{"compound": "CoAuCuBi3", "space_group": "P-3m1, No. 164", "system": "-0.8% (11-20) biaxial strain", "method": "PBEsol+DMFT", "Sommerfeld coefficient γ [mJ/(mol K²)]": 10.806}
{"compound": "Ta2NbCN2", "space_group": "Pm, No. 6", "method": "PBEsol+DMFT", "Sommerfeld coefficient γ [mJ/(mol K²)]": 3.168}